Simulation summary

| compound | symmetry | case | method | volume [Å³ per atom] |
|---|---|---|---|---|
| In2Al2N3P | Cm | +1.5% axial strain in the [001] direction | DFT-LDA | 14.8 |